Simulation summary

According to r2SCAN, Cd<sub>2</sub>Al<sub>2</sub>S<sub>5</sub> [#164] has a shear modulus of 20 GPa and an E-modulus of 49 GPa.
At the r2SCAN level, TaZnAl [#38] shows an avg. Im ε<sub>inter</sub> for λ from 800 to 2500 nm of 36.